Computed values

When Co2ZnSi (space group P4/mmm) is calculated with r2SCAN meta-GGA, the magnetic moment is 0.00 μB per formula unit.
When Ta3B2 (space group P4/mbm) is calculated with r2SCAN meta-GGA, the magnetic moment is 0.00 μB per formula unit.
When Zn(NH2)Cl (space group I212121) is calculated with r²SCAN+rVV10, the magnetic moment per formula unit is 0.00 μB.
We ran r2SCAN meta-GGA on NiZnSn (space group F-43m) and found that its magnetic moment is 0.00 μB per formula unit.
When Y2Tc2O7 (space group Fd-3m) is calculated with r2SCAN meta-GGA, the magnetic moment is 0.00 μB per formula unit.
We ran r2SCAN meta-GGA on K2NiZn6 (space group P321) and found that its total magnetic moment is 0.00 μB/formula unit.
We ran r²SCAN+rVV10 on Cs3GeTe3 (space group C2/c) and found that its magnetic moment per formula unit is 0.00 μB.
When Ba2SrMoO6 (space group P21/c) is calculated with r2SCAN meta-GGA, the total magnetic moment is 0.00 μB/formula unit.
We ran r2SCAN meta-GGA on CaEu3Ni4 (space group Pmm2) and found that its total spin moment per formula unit is 20.81 μB.
When LiTlO2 (space group P-4m2) is calculated with r2SCAN meta-GGA, the magnetic moment is 0.00 μB/formula unit.
We ran r²SCAN+rVV10 on NaSH (space group P21/m) and found that its magnetic moment per formula unit is 0.00 μB.
When CaMn3Ge (space group I4/mmm) is calculated with r2SCAN meta-GGA, the total spin moment per formula unit is 0.49 μB.